We ran DFT (r2SCAN) on K2MnCr2S6 [C2/m] and found that its Weiss constant θ is 212 K.
We ran DFT (r2SCAN) on μ-Nb7Ni6 and found that its Weiss constant θ is 40 K.
We ran r²SCAN+U on Sr2NiIrO6 [P21/c] and found that its Weiss constant θ is -46 K.
We ran DFT (r2SCAN) on HfCr2Al4 [I4/mmm] and found that its Weiss constant θ is -1870 K.
When C10H8CoN2O6V2 [P-1] is calculated with r²SCAN+rVV10, the Weiss constant θ is -34 K.
When La3Zn2In [P4/mmm] is calculated with DFT (r2SCAN), the Weiss constant θ is 31 K.
When KMnBi [P4/nmm] is calculated with DFT (r2SCAN), the Weiss constant θ is -1150 K and the magnon bandwidth is 82 meV.
We ran DFT (r2SCAN) on ScCo4Ga3 [P4/mmm] and found that its Weiss constant θ is -305 K.
We ran r²SCAN+rVV10 on CrPSe4 [P-1] and found that its Weiss constant θ is 150 K.
When MgFeAlO4 [P4122] is calculated with r²SCAN+U, the Weiss constant θ is -108 K.
We ran DFT (r2SCAN) on ZnMnTeSe [R3m] and found that its Weiss constant θ is -345 K.
When CaV4O9 [P4/n] is calculated with r²SCAN+U, the Weiss constant θ is -6.5 K.
We ran DFT (r2SCAN) on BaCu3O4 [Cmmm] and found that its Weiss constant θ is -188 K.
We ran r²SCAN+U on CuPdP2O7 [C2] and found that its Weiss constant θ is -49 K.
When MnPd2O6 [Pnnm] is calculated with DFT (r2SCAN), the Weiss constant θ is -9.6 K.
We ran DFT (r2SCAN) on Sc6Co2Sn [Immm] and found that its Weiss constant θ is 21 K.
When Ti3SeBr4Cl3 [P3] is calculated with r²SCAN+U+rVV10, the Weiss constant θ is 45 K.
When TiP3O9 [Cc] is calculated with r²SCAN+U, the Weiss constant θ is 0.24 K.
When mangangordonite (MnAl2(PO4)2(OH)2·8H2O) is calculated with r²SCAN+U, the Weiss constant θ is -0.042 K.
When TaMn4Zn [F-43m] is calculated with DFT (r2SCAN), the Weiss constant θ is -1170 K.
We ran r²SCAN+U+rVV10 on TlCaMnCl6 [P-3] and found that its Weiss constant θ is -49 K.
We ran r²SCAN+U on Fe2(OH)3Cl [P21/c] and found that its Weiss constant θ is -19 K.
We ran DFT (r2SCAN) on ScV6Ga6 [Immm] and found that its Weiss constant θ is -323 K.
When TlZnMoF6 [Imma] is calculated with r²SCAN+U, the Weiss constant θ is -3.3 K.